Calculated properties

1. tetragonal Ba₂Zn₄InSi₃ (space group P4̄m2, No. 115): r2SCAN energy above the ground-state hull 42 meV atom⁻¹, cohesive energy per atom 2.97 eV atom⁻¹, N(EF) 0.21 per eV per atom, γ_bare 5.0 mJ/(mol K²), density 5.65 g/cm³
2. orthorhombic Ti₁₃In₃ (space group Amm2, No. 38): r2SCAN energy above the ground-state hull 53 meV atom⁻¹, cohesive energy per atom 4.35 eV atom⁻¹, N(EF) 0.75 per eV per atom, γ_bare 28.3 mJ/(mol K²), density 5.50 g/cm³
3. orthorhombic LaPtAl₄ (space group Cmcm, No. 63): r2SCAN energy above the ground-state hull 33 meV atom⁻¹, cohesive energy per atom 4.79 eV atom⁻¹, N(EF) 0.33 per eV per atom, γ_bare 4.62 mJ/(mol K²), density 6.25 g/cm³, formation energy with SOC -0.789 eV atom⁻¹
4. tetragonal Ta₄CoP(101) surface (space group P4/mcc, No. 124), 3.8 Å slab: PBEsol+DMFT Sommerfeld coefficient γ 10.560 mJ/(mol K²)
5. tetragonal CoIn₅ (space group I4/mcm, No. 140): r2SCAN cohesive energy per atom 2.74 eV atom⁻¹, N(EF) 0.48 per eV per atom, γ_bare 6.78 mJ/(mol K²), density 7.92 g/cm³
6. Th2CoNiSi4 (space group Amm2): r2SCAN energy above the ground-state hull 0.0 meV atom⁻¹, cohesive energy per atom 5.82 eV atom⁻¹, N(EF) 0.29 per eV per atom, γ_bare 5.44 mJ/(mol K²), density 8.35 g/cm³, formation energy with SOC -0.830 eV atom⁻¹
7. Tl2BiSbSe4 (space group Imma): r2SCAN+rVV10 energy above the ground-state hull 18 meV atom⁻¹, cohesive energy per atom 3.04 eV atom⁻¹, N(EF) 0.006 per eV per atom, γ_bare 0.120 mJ/(mol K²), density 7.67 g/cm³, formation energy with SOC -0.366 eV atom⁻¹
8. orthorhombic Mg₂NbAs₃ (space group Cmc2₁, No. 36): PBEsol+DMFT Sommerfeld coefficient γ 5.244 mJ/(mol K²)